Calculated properties

r²SCAN on a learned potential's paths predicts that Ba diffusion via vacancies in Ba2Sn in Fm-3m (ion charge: 2, path: the easiest) has a migration energy of 0.53 eV. DFT-PBEsol predicts that TiGe in Cmcm has a V/N of 15.6 Å³ per atom. GW (G₀W₀@r²SCAN) gives AlCdSbSe in R3m a calculated VBM–CBM gap of 1.49 eV. DFT-PBEsol predicts that Al3InAs4 in P-43m (at 3 GPa) has a lowest optical-branch frequency at the BZ center (negative for an imaginary mode) of 58.88 cm^-1, a mean high-frequency relative permittivity of 10.24, an orientationally averaged refractive index in the long-wavelength limit of 3.201 and a birefringence (ne − no) of 0.000. r²SCAN+rVV10 gives C8H6CuN3 in P21/c a Cu 3d PDOS per atom integrated over occupied states of 9.7, an occupied Cu 3d band center relative to the valence band maximum of -1.26 eV, a C 2p PDOS per atom integrated over occupied states of 2.5, an occupied C 2p band center relative to the valence band maximum of -6.17 eV, a N 2p PDOS per atom integrated over occupied states of 3.6 and an occupied N 2p band center relative to the valence band maximum of -5.71 eV. DFT-r2SCAN predicts that the (10-14) surface of SrErS2 in R-3m has a specific surface energy of 0.61 J/m^2. optB88-vdW gives the (100) facet of AuGaMg2Sr in I4mm (6.6 Å thick film) a N(E) within ~0.2 eV of EF of 0.616 states/eV per atom. DFT-r2SCAN predicts that MgMn2Pt9 in P4/mmm has a Mn-projected spin moment magnitude from a calculation with spin-orbit coupling of 4.04 μB. r²SCAN shifted to the HSE06 gap gives Hf2N2O in P1 a n(0) of 2.48, an optical permittivity ε_opt of 6.14, a real refractive index (589 nm) of 2.58, a static electronic birefringence of 0.033, an optical birefringence at 589 nm of 0.040 and a V-number of 21. r²SCAN+rVV10 predicts that KPuGeSe4 in P21 has an occupied Ge 4s band center relative to the valence band maximum of -9.94 eV, a Ge 4p PDOS per atom integrated over occupied states of 2.3, a Se 4p PDOS per atom integrated over occupied states of 4.5 and an occupied Se 4p band center relative to the valence band maximum of -2.50 eV. r²SCAN+rVV10 shifted to the HSE06 gap gives H2S·2HF in P1 a n(0) of 1.46, an optical permittivity ε_opt of 2.14, a real refractive index (589 nm) of 1.48, a static electronic birefringence of 0.066, an optical birefringence at 589 nm of 0.069 and a V-number of 53. DFT-HSE06 predicts that C6H7BrN2O2 in Fdd2 has a calculated lowest direct bandgap of 3.14 eV and a calculated Eg (with SOC) of 3.05 eV. DFT-r2SCAN predicts that a-Co61B33Si6 (remark: a learned potential made the glass) has a mass density (ρ) of 7.639 g/cm³, a mean coordination number (MCN) of 11.575, a mean nearest-neighbour bond distance of 2.321 Å and a formation energy of -0.072 eV atom⁻¹. DFT-r2SCAN predicts that S8ZnZr4 in R-3m has a mean interband ε″ (800–2500 nm) of 5.9. PET-OMat-S (machine-learned potential) gives Sb_Se in a sheet of Nb2S4Se2W (on 1 of 8 sublattice sites) an energy of substitution of 1.97 eV. DFT-r2SCAN gives wurtzite InN a root-mean-square displacement of In along one axis at 0 K of 0.034 Å and a root-mean-square displacement of N along one axis at 0 K of 0.053 Å. r²SCAN+rVV10 gives Ra2BrCl3 in P-4m2 a ⟨V_Bader⟩(Ra) of 31.0 Å3, a ⟨V_Bader⟩(Br) of 39.2 Å3 and a ⟨V_Bader⟩(Cl) of 34.6 Å3. DFT-r2SCAN gives N6ScTi5 in C2/m (remark: metallic, and in good metals electrons carry most of the heat) an electron thermal conductivity ke at 300 K (WF law) of 30 W/(m·K), a Pugh's ductility index (B/G) of 1.44, a longitudinal wave speed cL of 10.2 km s⁻¹, a sound velocity vT (shear mode) of 6.11 km s⁻¹, a mean sound velocity vm of 6.76 km s⁻¹, a TD of 942 K and a κ_min of 2.7 W/(m·K). r²SCAN+rVV10 predicts that Cs3NaTe6U2 in C2/m has a V/N of 40.1 Å³ per atom. DFT-r2SCAN predicts that LaNi2Zn in R-3m has a Vzz(La) of -7.59 ×10²¹ V/m², an EFG asymmetry parameter η at the La site of 0.00, a La quadrupolar coupling constant CQ (absolute value) of 37.8 MHz, a highest-frequency La NQR line of 8.10 MHz, a Vzz(Ni) of 5.80 ×10²¹ V/m² and an EFG asymmetry parameter η at the Ni site of 0.00. DFT-PBEsol gives the (100) facet of NbTa3V in C2/m (13.2 Å thick film) a vacuum work function of 3.82 eV. DFT-r2SCAN gives Ga2Pd8Sb in C2/m a calculated VBM–CBM gap of 0.00 eV. DFT-r2SCAN predicts that LaPdAu11 in C2/m (remark: has imaginary modes; without LO-TO splitting) has a maximum zone-center phonon frequency (no LO-TO splitting) of 207 cm^-1. PET-OMat-S (machine-learned potential) predicts that Pt2Al in P63/mmc has a single-crystal elastic constant C44 of 35.56 GPa, a Poisson's ratio from the Hill-averaged bulk and shear moduli of 0.406, a longitudinal acoustic velocity (polycrystalline average) of 4.056 km s⁻¹, a vt (polycrystal) of 1.613 km s⁻¹ and an elastic Debye temperature θD of 220.3 K.